{"formula": "Mn3Al5", "sg": "I4/mmm", "xc": "r2SCAN, with independent particles", "thin-film extinction coefficient (k) at λ = 193 nm": 2.56, "193 nm refractive index (RI) of the film": 1.21}
{"formula": "Ir3Ge2Te", "sg": "P21/m", "xc": "r2SCAN, with independent particles", "thin-film extinction coefficient (k) at λ = 193 nm": 2.20, "193 nm refractive index (RI) of the film": 1.99, "film thickness required to reach an optical density of 3 at 193 nm [nm]": 48}